{"compound": "F₂H₂K₂Yb", "space_group": "#139", "method": "r2SCAN+rVV10", "ω_max(Γ) without LO-TO splitting [cm⁻¹]": 1115, "frequency ω of the phonon with the highest infrared intensity [cm⁻¹]": 264, "ratio of strongest-line to total infrared intensity (I_max/I_tot) [%]": 55, "IR intensity of the strongest mode [km/mol per formula unit]": 2941, "total IR intensity per unit volume [km/mol per Å³]": 39.51}
{"compound": "AsBr₂GaH₂", "space_group": "#20", "method": "DFT-r2SCAN", "ω_max(Γ) without LO-TO splitting [cm⁻¹]": 2280, "position of the strongest Raman peak between 120 and 400 cm⁻¹ [cm⁻¹]": 162, "dS/dΩ of the strongest Raman line within 120–400 cm⁻¹ [10⁻⁹ per cm and steradian]": 442.6, "total Raman scattering efficiency in the 120–400 cm⁻¹ range (excluding LO modes) [10⁻⁹ per cm and steradian]": 705.3, "integrated intensity of the strongest Raman peak between 120 and 400 cm⁻¹ relative to the whole spectrum [%]": 21}
{"compound": "AuBaPb₃", "space_group": "#107", "method": "DFT-r2SCAN", "ω_max(Γ) without LO-TO splitting [cm⁻¹]": 120, "minimum optical vibrational frequency [cm⁻¹]": 28, "ν(Ba) for oscillation in unison with its own images [cm⁻¹]": 53}
{"compound": "Li2Nb3Si4", "space_group": "Amm2", "method": "DFT-r2SCAN", "ω_max(Γ) without LO-TO splitting [cm⁻¹]": 560, "minimum optical vibrational frequency [cm⁻¹]": 154, "RMS phonon frequency [cm⁻¹]": 329}